compound  symmetry  theory  result
Bi12SiO20  I23  r²SCAN+rVV10  unit-cell volume (66 atoms) 1021 Å³
InAl3N3P  Pm  DFT-r2SCAN  cell volume V 109.2 Å³; number of formula units Z 1; volume per atom 13.65 Å³
BiGaO3  Cm  r²SCAN-L  unit-cell volume 131.5 Å³; number of formula units Z 2
MgIn2Se4  I-42m  DFT-r2SCAN  unit cell volume 401.8 Å³; number of formula units Z 2